{"formula": "Mg3WO6", "sg": "R-3", "xc": "r2SCAN with the gap of HSE06, with independent particles", "highest principal refractive index at 450 nm": 2.08}